First-principles data

At the r2SCAN+rVV10 level, Ca2SbI [R-3m] shows an E_f of -1.48 eV per atom.

According to DFT (r2SCAN), AlNb3O6 [C2/m] has an E_f of -2.58 eV per atom.

At the DFT-PBEsol level, AlCaGa [P-6m2] shows an E_f of -0.40 eV per atom.

At the DFT (r2SCAN) level, KO12Th2V3 [C2/c] shows an E_f of -3.12 eV per atom.

According to DFT (r2SCAN), Ca3Se4Sn [I4132] has an E_f of -1.82 eV per atom.

According to DFT-PBEsol, AgLaSb2 [P4/nmm] has an E_f of -0.78 eV per atom.

At the DFT-PBE level, AsLiNa2 [P63/mmc] shows an E_f of -0.52 eV per atom.

At the rev-vdW-DF2 level, TlSbS4 [P4/nbm] shows an E_f of -0.20 eV per atom.

At the DFT (r2SCAN) level, cubic Laves phase Pt2Sr shows an E_f of -0.95 eV per atom.

At the r2SCAN+U level, NaO4V2 [Pmm2] shows an E_f of -2.40 eV per atom.

Experimentally, Ag2O3 (Fdd2) has a formation enthalpy of 33.9 kJ/mol (298 K). According to DFT (r2SCAN), silver(III) oxide [Fdd2] has an E_f of -0.04 eV per atom.

At the DFT (r2SCAN) level, MgIn2S4 [I-4] shows an E_f of -1.01 eV per atom.

At the DFT (r2SCAN) level, GeO4Rb2Zn [Pc] shows an E_f of -1.84 eV per atom.

According to r2SCAN+rVV10, F6InY [P-6] has an E_f of -3.65 eV per atom.

At the DFT (r2SCAN) level, H3LiNi [Pm-3m] shows an E_f of -0.29 eV per atom.

At the PET-OMat-S (machine-learned potential) level, NiRhAl2 [P4/mmm] shows an E_f of -0.85 eV per atom.

At the DFT (r2SCAN) level, AgCoCrS3 [P3m1] shows an E_f of -0.63 eV per atom.

According to PBE+D3(BJ), BiSbTe3 [P21/m] has an E_f of -0.17 eV per atom.

According to DFT (r2SCAN), CoCr4GaSi2 [I4/mcm] has an E_f of -0.16 eV per atom.

According to DFT (r2SCAN), InO3Tm [R32] has an E_f of -2.87 eV per atom.

According to DFT (r2SCAN), HgNSc3 [Pm-3m] has an E_f of -1.24 eV per atom.

At the r2SCAN+rVV10 level, Cl6HgPdRb2 [I4/mmm] shows an E_f of -1.42 eV per atom.

When Ca3O7Ti2 (Cmc21) is measured, the formation enthalpy is -3950.5 kJ/mol (298 K). At the r2SCAN+rVV10 level, layered perovskite Ca3O7Ti2 shows an E_f of -3.46 eV per atom.

At the DFT (r2SCAN) level, CrB-type GeY (remark: doubtful: it includes the strain energy of another functional's geometry) shows an E_f of -1.00 eV per atom.